First-principles data

## orthorhombic Ga₅P₃Se₃ in Pmm2, at 300 K
r²SCAN results
frequency below which heat is carried in 100 nm grains (50%): 71 cm-1
frequency below which heat is carried in 100 nm grains (90%): 142 cm-1